Simulation summary

When Sc2Si2N4Se in Pbca is calculated with r2SCAN+rVV10, the unit cell volume (Z = 8) is 965.5 Å³ and the volume per atom is 13.41 Å³.
We ran r2SCAN+rVV10 on Mg2SnPBr3 in P-3m1 and found that its unit-cell volume is 1748 Å³ and its number of formula units Z is 10.
We ran PET-OMat-S (machine-learned potential) on BeMgSe6Zn4 in P3m1 and found that its unit cell volume is 277.5 Å³ and its number of atoms in the cell is 12.
When NiPd2Sc5 in Pbam is calculated with r2SCAN, the volume of the unit cell (16 atoms) is 305.8 Å³ and the volume per atom is 19.11 Å³.
We ran PET-OMAD-S (machine-learned potential) on AgCuIn2S2Se2 in P1 and found that its volume of the conventional unit cell (Z = 1) is 190.9 Å³.
When Bi3KTeTi3 in Fmmm is calculated with r2SCAN, the unit cell volume is 1684 Å³, the number of formula units Z is 8 and the volume per atom is 26.31 Å³.
We ran HSE06 on As4HgMgSn2 in I-4 and found that its unit-cell volume is 447.1 Å³ and its number of formula units Z is 2.
We ran BLYP on As4CaCu5 in P-3m1 and found that its cell volume V is 189.0 Å³ and its number of formula units Z is 1.
We ran PET-OMAD-S (machine-learned potential) on GeO8Ti3 in P-4m2 and found that its unit-cell volume is 134.3 Å³, its number of formula units Z is 1 and its volume per atom is 11.19 Å³.
We ran HSE06 on rutile-type beryllium fluoride in P4_2/mnm and found that its cell volume V (Z = 2) is 46.20 Å³.
When Te4O11F2 in C2/c is calculated with r2SCAN, the unit cell volume is 816.0 Å³ and the number of atoms in the cell is 68.
We ran r2SCAN+rVV10 on C17H15NO5 in P-1 and found that its volume of the unit cell is 697.7 Å³, its number of atoms in the cell is 76 and its volume per atom is 9.180 Å³.
We ran r2SCAN+rVV10+SOC on Sr4Te3 in R-3m and found that its volume of the unit cell (hexagonal axes) is 855.5 Å³ and its number of atoms in the cell is 21.
When Ti7C6 in R-3 is calculated with PBEsol, the unit cell volume (hexagonal axes, 39 atoms) is 417.3 Å³.
When silicon carbide in P-6m2 is calculated with vdW-DF3-opt1, the unit cell volume (Z = 2) is 54.58 Å³.
We ran rev-vdW-DF2 on Ni2CrS4 in I-42m and found that its volume of the conventional unit cell (14 atoms) is 254.3 Å³.